Calculated properties

SiTe2 (P21/c) / r2SCAN meta-GGA / density: 4.58 g/cm³ / energy above competing phases: 5 meV/atom / cohesive energy: 3.17 eV/atom; vs experiment: SiTe2 (CdI2 type, P-3m1): density 4.39 g/cm³ (pycnometry)
AlTaN2 (No. 186) / r2SCAN meta-GGA / density: 9.25 g/cm³ / energy above competing phases: 274 meV/atom / cohesive energy: 6.49 eV/atom